Task: estimate the r2SCAN+U result for magnesium manganese silicate (Pnma).
Answer: ρ_calc 3.68 g/cm3 and decomposition energy ΔEd (compound minus competing phases) -5 meV/atom

Q: What does PBEsol give for CoNiPdInSb (Pmm2) (superlattice period 1 + 1)?
A: The ρ_calc is 9.507 g/cm3, the mean nearest-neighbour distance is 2.517 Å, the unit-cell edge length a is 4.178 Å, the b is 5.303 Å, the c-axis length is 7.262 Å and the mean bond length at the Ni site for 11-fold coordination is 2.696 Å.

Task: estimate the r2SCAN+rVV10 result for ZnGa10Al2As2Se13 (Cm).
Answer: ρ_calc 4.91 g/cm3, decomposition energy ΔEd (compound minus competing phases) 23 meV/atom and cohesive energy Ec 3.58 eV/atom

Q: What does r2SCAN give for Ir₅Pt₂ (R-3m)?
A: The ρ_calc is 22.09 g/cm3, the decomposition energy ΔEd (compound minus competing phases) is 17 meV/atom, the cohesive energy Ec is 6.69 eV/atom and the N(EF) is 1.07 per eV per atom.